Al2Se5 (No. 12) / r²SCAN + SOC / intrinsic σ/τ along the most conductive axis at 900 K: 0.0016 ×10¹⁸ per Ω m s / undoped electrical conductivity normalised by relaxation time τ (second principal axis, 900 K): 0.00036 ×10¹⁸ per Ω m s / undoped σ/τ along the least conducting axis at 900 K: 0.00018 ×10¹⁸ per Ω m s
AlFeNb (No. 74) / r2SCAN / net magnetic moment μ: 0.0 μB/atom
PtIr5 (No. 123), (110)-oriented surface, film 5.8 angstroms in thickness / HSE06 / computed electronic band gap: 0.0 eV
Ga4Rh4Sr3 (No. 217) / r2SCAN / C11: 145 GPa / C12: 65.4 GPa / C44: 35.0 GPa
MgSi (No. 63) / r2SCAN / real dielectric function ε1(633 nm): 6.1 / optical dielectric constant (imaginary part, 633 nm): 10
TlGeBrF6 (No. 1) / r2SCAN / hull distance: 49 meV/atom / cohesive energy: 3.50 eV/atom / crystal density: 5.65 g/cm³ / ΔHf (incl. SOC): -2.088 eV/atom
LiTaF6 (R-3), interstitial Li, in the growth that favours it most / r²SCAN with HSE06 band edges (remark: further charges may be stable) / defect formation energy E^f for a mid-gap Fermi level: -1.90 eV
PdCoAs (No. 129) / r²SCAN+rVV10 / computed electronic band gap: 0.0 eV